Simulation summary

formula  symmetry  functional  result
monoclinic C5H3Cl2HgI2P  C2/c  r2SCAN+D3(BJ)  cell volume V 2357 Å³; number of formula units Z 8
monoclinic SrPtRh2O6  C2/c  r2SCAN meta-GGA  cell volume V 559.6 Å³; number of formula units Z 4
tetragonal YAgTe2  P-421m  r2SCAN meta-GGA  cell volume V (Z = 2) 239.4 Å³
tetragonal Ti2Rh4Ni2B  I4/mmm  HSE06 hybrid DFT  cell volume V (18 atoms) 224.3 Å³; volume per atom 12.46 Å³
K3NbO8  I-42m  PET-OMAD-S (machine-learned potential)  cell volume V (Z = 2) 358.9 Å³
Sc3S2  R-3c  GGA-PBEsol  cell volume V (hexagonal axes, 30 atoms) 577.9 Å³
hexagonal Rb3AgCl2  P-62m  GGA-PBE  cell volume V (12 atoms) 490.8 Å³; volume per atom 40.90 Å³
tetragonal Mo5P4  I4/m  r2SCAN meta-GGA  cell volume V (18 atoms) 281.3 Å³